Calculated properties

Formula; Space group; Case; Method; Remark; Result
Br4F2K2Ti; C2/m; -; r2SCAN+rVV10; -; "hole mass along an axis tilted 19° from [101] 0.74 m_e; hole mass along an axis tilted 18° from [10−1] 2.6 m_e; m*h,b 2.9 m_e"
Cr2Fe3MnO24P6; P1; -; r2SCAN+U; -; "Pugh's ductility index (B/G) 3.68; compressional wave velocity 7.76 km s⁻¹; transverse acoustic velocity 3.47 km s⁻¹; Debye sound velocity vD 3.91 km s⁻¹; θ_Debye 513 K; κph,min 1.6 W/m·K"
EuCuSb; P63/mmc; -; r2SCAN meta-GGA; -; formation enthalpy -0.84 eV/atom
Ca5YZn6; Cmmm; -; r2SCAN meta-GGA; -; "interband contribution to ε2 at 0.5 eV 74; interband contribution to ε2 at 0.75 eV 29; interband contribution to ε2 at 1 eV 15; interband contribution to ε2 at 1.25 eV 9.3; interband contribution to ε2 at 1.5 eV 7.3; interband contribution to ε2 at 2 eV 9.2"
AsB2K6PSb2; P1; -; TASK; -; me* 1.00 m_e
BiLi4NiO6; C2; -; r2SCAN+U; -; "⟨V_Bader⟩(Li) 3.0 Å³; ⟨V_Bader⟩(Bi) 12.1 Å³; ⟨V_Bader⟩(Ni) 7.5 Å³; ⟨V_Bader⟩(O) 13.7 Å³"
AlRuTi6; C2/m; -; r2SCAN meta-GGA; -; "C11 214 GPa; C12 78.5 GPa; C13 82.5 GPa; C22 229 GPa; C23 90.6 GPa; C33 215 GPa"
Ca3Ga4O9; Cmm2; -; r2SCAN meta-GGA; -; bulk modulus 104 GPa
AsBiSe3; P2_1/m; -; HSE06 with spin–orbit coupling; -; "Seebeck coefficient at zero doping and 600 K with 1/τ(E) ∝ DOS(E) -497 μV K⁻¹; Seebeck coefficient at zero doping and 900 K with 1/τ(E) ∝ DOS(E) -312 μV K⁻¹"
yttria; Ia-3; V_O-mediated Cl_O diffusion, bixbyite, charge state +3; HSE06 hybrid DFT; -; "migration barrier in all three dimensions 1.75 eV; energy of the highest saddle point for an impurity jump 1.74 eV"
Pnma Ru4Si3(001) on P-3m1 Pr2O2S(01-11); -; -; r2SCAN+rVV10; this method failed a lab check: work of separation; ideal work of separation (W_sep) 1.28 J/m^2
BiCrBr6; C2; -; DD-RSH-CAM; -; largest local magnetic moment (spin contribution) 3.137 Bohr magnetons